Cr$_{2}$(SO$_{4}$)$_{3}$ (R$\bar{3}$) by r2SCAN+U → antiferromagnetic ordering temperature 14 K, T$_{MFA}$ 26 K, Weiss constant θ 7.3 K; vs measured: Curie-Weiss temperature = 11 K (fit above 11 K)
Sr$_{2}$CoO$_{2}$Cl$_{2}$ (I4/mmm) by r2SCAN → antiferromagnetic ordering temperature 170 K, T$_{MFA}$ 371 K, Weiss constant θ -315 K, magnon energy bandwidth 72 meV, maximum spin-wave velocity 31 km/s, lowest magnon velocity 0.40 km/s
AgIrF$_{6}$ (C2/m) by r2SCAN → antiferromagnetic ordering temperature 20 K, T$_{MFA}$ 25 K, Weiss constant θ -4.0 K, magnon energy bandwidth 8.4 meV, maximum spin-wave velocity 2.8 km/s, lowest magnon velocity 1.9 km/s
Sr2MnTaO6 (C2/m) by r2SCAN+U → antiferromagnetic ordering temperature 47 K, T$_{MFA}$ 87 K, Weiss constant θ 35 K, magnon energy bandwidth 21 meV, maximum spin-wave velocity 5.1 km/s
BaAg(SeO$_{3}$)$_{2}$ (C2/c) by r2SCAN → antiferromagnetic ordering temperature 60 K, T$_{MFA}$ 110 K, Weiss constant θ -116 K, magnon energy bandwidth 58 meV, maximum spin-wave velocity 36 km/s, lowest magnon velocity 11 km/s
SrCoTaO$_{5}$ (C2/c) by r2SCAN+U → antiferromagnetic ordering temperature 48 K, T$_{MFA}$ 71 K, Weiss constant θ -79 K, magnon energy bandwidth 9.2 meV, maximum spin-wave velocity 5.0 km/s, lowest magnon velocity 2.3 km/s
cobaltomenite (CoSeO3·2H2O) by r2SCAN+U → antiferromagnetic ordering temperature 6.6 K, T$_{MFA}$ 22 K, Weiss constant θ -5.7 K, magnon energy bandwidth 6.3 meV, maximum spin-wave velocity 2.0 km/s
VAlB$_{4}$ (Immm) by r2SCAN → antiferromagnetic ordering temperature 155 K, T$_{MFA}$ 208 K, Weiss constant θ -129 K, magnon energy bandwidth 203 meV
BaFe$_{2}$AsP (I4mm) by r2SCAN → antiferromagnetic ordering temperature 251 K, T$_{MFA}$ 517 K, Weiss constant θ -1170 K, magnon energy bandwidth 321 meV, maximum spin-wave velocity 110 km/s
SrCu3Ti4O12 (Im-3) by r2SCAN+U → antiferromagnetic ordering temperature 13 K, T$_{MFA}$ 16 K, Weiss constant θ -6.6 K, magnon energy bandwidth 14 meV, maximum spin-wave velocity 3.5 km/s
V$_{2}$Fe (I4/mmm) by r2SCAN (remark: The state that began with all its spins parallel has reversed spins on V, and lies 12 meV per spin above this order in r2SCAN, which is far less than spins in those directions do in the model. So its spins don't follow the model, and none of these values can be relied on) → antiferromagnetic ordering temperature 1200 K, T$_{MFA}$ 1680 K, Weiss constant θ -3530 K, magnon energy bandwidth 646 meV, maximum spin-wave velocity 160 km/s
CaV$_{3}$O$_{5}$ (P2$_{1}$/m) by r2SCAN → antiferromagnetic ordering temperature 368 K, T$_{MFA}$ 544 K, Weiss constant θ -349 K, magnon energy bandwidth 145 meV, maximum spin-wave velocity 33 km/s, lowest magnon velocity 25 km/s